Calculated properties

## LiSiBO4 (space group I-4)
r2SCAN+rVV10 results
compression modulus: 105 GPa

## GaRh2Sc2 (space group Immm)
r2SCAN results
C11: 211 GPa
C12: 114 GPa
C13: 109 GPa
C22: 264 GPa
C23: 60.5 GPa
C33: 187 GPa

## RbAgFe2Cl8 (space group C2/m)
r2SCAN+U+rVV10 shifted to the HSE06 gap results
n (λ = 589 nm, E at 27° to c): 1.90
refractive index at 589 nm in a direction 41° from the b axis: 1.99
refractive index at 589 nm in a direction 49° from the b axis: 2.00

## (001) low-temperature 4H-strontium manganese trioxide surface, O-terminated, with Mn beneath, from the bulk band edges
r2SCAN+U results
surface EA: 5.70 eV

## SnAg2Se3 (space group Cmc21)
r2SCAN+rVV10 results
shear modulus G: 10.4 GPa
Young modulus: 29.0 GPa
Poisson's ratio ν: 0.40
mass density: 5.78 g/cc
bulk modulus of elasticity: 48.7 GPa
universal elastic anisotropy (A_U): 0.31
observed: SnAg2Se3 (cubic): density = 7.02 g/cm³ (synthesized at 6.5 GPa and 1000 C)

## Ca2MgAg4Ga3 (space group P-4m2)
r2SCAN results
absorption cross section per unit volume of a small sphere in water from 400 to 700 nm: 32 μm²/μm³
absorption cross section per unit volume of a small sphere in water from 700 to 1350 nm: 3.2 μm²/μm³

## crystalline VN gate on a-ZrO2, with 7 interfacial O atoms per nm²
r2SCAN results
remark: a learned potential made the glass; this method failed its lab check
effective workfunction Φ_eff: 5.334 eV

## strontium superoxide (space group P2/m), lattice parameters set to CaO4 values
r2SCAN+D3(BJ) results
spectral reflectance at 589 nm: 14.76 %
index of refraction n for 589 nm light: 0.457
extinction coefficient κ (λ = 589 nm): 0.147
index of refraction n for 193 nm light: 1.916
extinction coefficient κ (λ = 193 nm): 0.253

## LiBaP (space group P63/mmc), holes
HSE06 + SOC results
max. power factor/τ (Seebeck magnitude ≥ 100 μV/K, T = 300 K): 6.0 ×10¹⁰ W/(m K² s)

## IrO2H5Cl6 (space group C2/c)
r2SCAN+rVV10 results
magnetic moment: 0.00 μB/atom

## Zn2TiSc (space group P4/mmm)
r2SCAN results
ε_2 at 3 eV excluding the intraband (Drude) term: 12
ε_2 at 5 eV excluding the intraband (Drude) term: 6.4

## orthorhombic TiGd2O5
HSE06, on the structure from r2SCAN results
ε_∞ (HSE06): 3.95

## ZnCu4Pd (space group C2/m)
r2SCAN results
shear modulus G: 54.8 GPa
Young modulus: 148 GPa
Poisson's ratio ν: 0.35
mass density: 9.54 g/cc
bulk modulus of elasticity: 159 GPa
universal elastic anisotropy (A_U): 1.5

## aluminum calcium silicon oxynitride glass (Ca/(Al+Ca+Si) = 0.19, Si/(Al+Ca+Si) = 0.16, N/(N+O) = 0.38)
r2SCAN+rVV10 results
remark: a learned potential made the glass
ρ: 3.01 g/cc

## Ni2MgAs2 (space group C2/m)
r2SCAN results
shear modulus G: 33.8 GPa
Young modulus: 91.8 GPa
Poisson's ratio ν: 0.36
mass density: 6.30 g/cc
bulk modulus of elasticity: 109 GPa
universal elastic anisotropy (A_U): 1.6

## NaH2N (space group P-421m), -1% (001) biaxial strain
r2SCAN+D3(BJ) results
calculated energy gap: 3.27 eV

## La3NbO7 (space group Pnma)
HSE06 results
calculated energy gap: 4.48 eV
observed: La3NbO7 (phase not stated): band gap = 3.9 eV (powder)

## scandium monogermanide (space group Cmcm)
r2SCAN results
plasma energy: 3.45 eV
√⟨v_F²⟩: 4.04 ×10⁵ m/s
resistivity–mean free path product (ρλ): 18.8 ×10⁻¹⁶ Ω m²
min. plasma freq.: 2.75 eV
largest intraband plasma frequency: 4.24 eV
product of bulk resistivity and mean free path (ρ_0λ) along the optimal axis: 14.2 ×10⁻¹⁶ Ω m²

## Pt4Ni5Co2 (space group C2/m)
r2SCAN results
formation energy per atom: -0.02 eV per atom

## AuBSe2 (space group I-42d)
PBEsol results
remark: doubtful
one-third of the trace of the high-frequency dielectric tensor: 13.29
static refractive index n(0) averaged over directions: 3.645

## Al8Fe4Hf (space group I4/mmm)
r2SCAN results
high-frequency edge of the phonon DOS: 460 1/cm
average phonon frequency: 258 1/cm
Debye temperature from the first moment of the phonon density of states: 495 K
largest phonon DOS gap: 18 1/cm
zero-point energy: 48.0 meV per atom
specific heat capacity at constant volume c_V (T = 298 K): 0.457 J/(g K)

## FeSO4·2H2O (space group Pccn)
r2SCAN+U results
ΔE_hull: 21 meV per atom
mass density: 2.80 g/cc

## CuNiTi4 (space group P4/mmm)
vdW-DF3-opt2 results
density of states N(E) averaged over approximately E_F ± 0.2 eV: 0.633 states/eV per atom

## Na2BO2(OH) (space group Pnma), electrons
HSE06 + SOC results
largest ratio of power factor to scattering time at 300 K: 3.1 ×10¹⁰ W/(m K² s)
largest ratio of power factor to scattering time at 600 K: 8.6 ×10¹⁰ W/(m K² s)
largest ratio of power factor to scattering time at 900 K: 16 ×10¹⁰ W/(m K² s)